| formula | symmetry | method | result |
|---|---|---|---|
| Tl₂PdF₆ | P-3m1 | DFT-HSE06 | conventional cell volume (Z = 1) 155.7 Å³ |
| PtNi₃ | P6₃/mmc | DFT-r2SCAN | volume of the unit cell 95.60 Å³; number of formula units Z 2; volume per atom 11.95 Å³ |
| C26H31NO3 | P1 | r2SCAN+rVV10 | volume of the conventional unit cell 515.4 Å³; number of atoms in the cell 61; volume per atom 8.450 Å³ |
| HfNbC2 | Fmmm | PET-OMat-S (machine-learned potential) | unit cell volume (Z = 16) 763.4 Å³ |
| InTlNa₂O₄ | P2/m | DFT-r2SCAN | unit cell volume 103.2 Å³; number of atoms in the cell 8 |
| K2LiAlN2 | Ibam | DFT-r2SCAN | unit cell volume 346.8 Å³; number of atoms in the cell 24 |
| ZnNi₂Ge | Fm-3m | revPBE | cell volume V 200.5 Å³; number of formula units Z 4 |
| SnCa₂Cl₆ | P-31m | r2SCAN+rVV10 | unit cell volume 253.0 Å³; number of formula units Z 1; volume per atom 28.11 Å³ |
| RbTlAs2O6 | C2/c | DFT-r2SCAN | cell volume 713.2 Å³; number of atoms in the cell 40 |
| L12 Au₃Pd | Pm-3m | DFT-PBE | unit-cell volume (4 atoms) 69.77 Å³; volume per atom 17.44 Å³ |
| AuRb₃At₂ | Immm | r2SCAN+rVV10 | conventional cell volume (Z = 2) 578.4 Å³; volume per atom 48.20 Å³ |
| CoCuGa2 | Fm-3m | DFT-r2SCAN | unit cell volume 197.8 Å³; number of formula units Z 4 |
| Hf₃Sn₄GeN₈ | Pm | optB88-vdW | volume of the conventional unit cell (Z = 1) 267.4 Å³ |
| Co₄Ag | I4/m | DFT-PBEsol | unit cell volume (10 atoms) 116.3 Å³ |
| Bi₂Sr₂O₅ | Pnma | DFT-r2SCAN | volume of the unit cell 682.6 Å³; number of atoms in the cell 36 |
| ordered Ta₀.₅Nb₀.₅Co₃ | Fm-3m | r2SCAN+rVV10 | volume of the conventional unit cell (32 atoms) 370.4 Å³; volume per atom 11.58 Å³ |